Computed values

BaCeO3 (Imma), holes; HSE06 + spin-orbit coupling; highest power factor over relaxation time (300 K): 11 ×10¹⁰ W/(m K² s); highest power factor over relaxation time (600 K): 31 ×10¹⁰ W/(m K² s); highest power factor over relaxation time (900 K): 48 ×10¹⁰ W/(m K² s)
MgCsAsO4 (R-3, rhombohedral); r²SCAN; electron mass (in the ab plane): 0.44 m_e; electron mass (along c): 0.50 m_e
AlAs0.6875P0.3125/In0.4375Al0.5625P on GaAs(110); HSE06 + spin-orbit coupling; hole barrier from the first layer into the second: 0.141 eV; calculated first layer's gap: 1.983 eV; calculated second layer's gap: 2.196 eV
Cu8Si (I4/mmm, tetragonal), (4 1 1) surface plane; r²SCAN; surface energy: 1.62 J/m2
hexagonal barium zirconium selenide (P63/mmc, hexagonal), electrons; HSE06 + spin-orbit coupling; highest power factor over relaxation time (300 K): 5.4 ×10¹⁰ W/(m K² s); highest power factor over relaxation time (600 K): 15 ×10¹⁰ W/(m K² s); highest power factor over relaxation time (900 K): 26 ×10¹⁰ W/(m K² s)
FeAl (iron monoaluminide) (P4/mmm, tetragonal), (1 0 1) surface plane; RPBE (remark: on (101), next to Fe); energy of H2's fragments side by side in RPBE: -0.75 eV
BaTiO3(210) (P4mm) with an AgAlTe2(110) (I-42d) overlayer; r²SCAN+rVV10; work of separation: 1.04 J/m²; shortest distance across: 1.75 Å; interface dipole: 1.77 eV
PdYLaSe3 (P21/m, monoclinic); r²SCAN shifted to the HSE06 gap; calculated onset above band gap: 0.40 eV; onset of direct absorption at 10 per μm: 2.35 eV; direct absorption at 589 nm: 7.2 per μm; efficiency of an ideal solar cell 0.5 μm thick by direct absorption: 9.8 %
Al3Sr2 (Fdd2, orthorhombic); r²SCAN; electrons per atom (filled shells, Al 3p): 2.6; band centre from the Fermi level (filled shells, Al 3p): -2.07 eV
MnRb3H5 (I4/mcm, tetragonal); r²SCAN; energy above hull: 0.0 meV/atom; cohesive energy: 2.14 eV/atom; density: 2.79 g/cm³
AlAuAgSc (F-43m, cubic); r²SCAN; shear modulus: 31.4 GPa; Young's modulus: 86.4 GPa; Poisson ratio: 0.38; density: 8.93 g/cm³; hydrostatic bulk modulus: 118 GPa; universal anisotropy index: 2.4
Pd2Co2Sr3BaN2 (Fmmm, orthorhombic), (010) biaxial strain, ε = +0.5%; r²SCAN+SOC; density of states within about 0.2 eV of the Fermi level: 0.407 states/eV per atom; energy relative to the unstrained cell: 0.635 meV/atom; mean in-plane stress, positive in tension: 0.991 GPa